Calculated properties

Crystal & Symmetry & Functional & Result \\
\hline
Cu6Hg3As4S12 & R3 & r2SCAN & Cu 3d electron count per atom (filled states) 9.7; occupied Cu 3d band centre relative to the VBM -2.15 eV; Hg 5d electron count per atom (filled states) 9.9; occupied Hg 5d band centre relative to the VBM -7.57 eV; As 4s electron count per atom (filled states) 1.8; occupied As 4s band centre relative to the VBM -11.33 eV \\
Sr3Al2P4 & C2/c & r2SCAN & Al 3p electron count per atom (filled states) 1.9; P 3p electron count per atom (filled states) 4.5; occupied P 3p band centre relative to the VBM -1.89 eV \\
C14H8N2O4 & Pc & r²SCAN+rVV10 & N 2p electron count per atom (filled states) 2.7; occupied N 2p band centre relative to the VBM -6.76 eV \\
CoBPO4(OH)2 & P3121 & r²SCAN+U & P 3p electron count per atom (filled states) 1.1; occupied P 3p band centre relative to the VBM -6.18 eV; O 2p electron count per atom (filled states) 5.0; occupied O 2p band centre relative to the VBM -3.94 eV \\